trigonal YMnScAlO6 (P31m) / r2SCAN, by a search for non-collinear orders / total magnetization from a noncollinear calculation: 0.00 μB per formula unit
trigonal CsFe3W2O11 (P321) / r2SCAN+U, by a search for non-collinear orders / total magnetization from a noncollinear calculation: 0.00 μB per formula unit